Calculated properties

crystal	symmetry	system	functional	remark	result
alpha-quartz SiO2	P3221	C on Si's site next to S on O's site	HSE06	C_Si–S_O(-2) can rearrange into a lower defect; some electrons of C_Si–S_O(-2) may be the host's own; C_Si–S_O can rearrange into a lower defect; the host may rearrange around C_Si–S_O(-2); some electrons of C_Si(-2) may be the host's own; the host may rearrange around C_Si(-2)	binding energy for n-type limit, EF = Ec (positive if bound) 1.63 eV
α-Al2O3	R-3c	Ga on Al's site next to a vacancy of O	HSE06	some electrons of Ga_Al(-2) may be the host's own	binding energy for Ga_Al′′ + V_O^{×} → (Ga_Al-V_O)′′ (positive if bound) 1.79 eV